Calculations on VHP₂O₇ (space group P2₁) with r2SCAN+U yield an effective mass of electrons of 27.00 m₀.

With r2SCAN+U, we obtain for SrFe4Am3O12 (space group Pm) a plasma frequency of 0.43 eV, an rms band velocity at the Fermi level of 0.40 ×10⁵ m/s, a ρ0 × λ of 123 ×10⁻¹⁶ Ω m², a smallest intraband plasma frequency of 0.21 eV, a maximum plasma energy ħω_p of 0.67 eV and a ρ × λ (best axis) of 54.5 ×10⁻¹⁶ Ω m².

With r2SCAN meta-GGA, we obtain for Mo₁₃Cr₃ (space group Amm2) a magnetic moment of 0.01 μB per atom.

With GGA-PBEsol, we obtain for In₂Ga₄AsN₃Sb₂ (space group P1) (remark: doubtful: it relaxed to a cell whose proportions differ from the given one's by over 8%) a V/N of 19.2 Å3/atom.

Calculations on Gd2MgGe2 (space group P4/mbm) with r2SCAN meta-GGA yield a magnitude of the Mg quadrupole coupling constant of 1.25 MHz, a highest-frequency Mg NQR line of 0.374 MHz, a Vzz(Ge) of 9.67 ×10²¹ V/m², an electric field gradient asymmetry η at the germanium nucleus of 0.96, a magnitude of the Ge quadrupole coupling constant of 45.8 MHz and a highest-frequency Ge NQR line of 7.03 MHz.

With r2SCAN meta-GGA, we obtain for HgZnS2 (space group Pmn21) an avg. Bader charge (Hg) of 0.60 e, an avg. Bader charge (Zn) of 0.97 e and an avg. Bader charge (S) of -0.78 e.

Calculations on 2H-SnS₂ (space group P-3m1) (+2.25% shear deformation between [0001] and [11-20]) with DFT-LDA (remark: doubtful: it relaxed to a cell whose proportions differ from the given one's by over 8%) yield a lowest zone-center optical phonon frequency (negative if imaginary) of 204.2 cm^-1.

Calculations on PdCu₂Sb₂ (space group P2₁/m) with r2SCAN+rVV10 yield a ρ of 8.52 g/cm^3, a decomposition energy ΔEd (compound minus competing phases) of 97 meV/atom, an E_coh per atom of 3.78 eV/atom and a total density of states (TDOS) at EF of 0.32 per eV per atom.